Compound; Space group; Functional; Result
V3GaN; Cmcm; r²SCAN; bulk modulus 157 GPa
NH4Be(NH3)F3·NH3; P212121; r²SCAN; r2SCAN gap without the coupling 5.81 eV